Computed values

Ga2Al3As5 (space group Cm) by DFT (r2SCAN) → harmonic mean of the directional hole effective masses 0.212 m₀
Cd4Al2PNO4 (space group Cm) by TASK → harmonic mean of the directional hole effective masses 0.943 m₀